Simulation summary

InGa<sub>2</sub>As<sub>2</sub>Sb (Imm2) | PBE | cell volume V: 335.0 Å³ | number of atoms in the cell: 12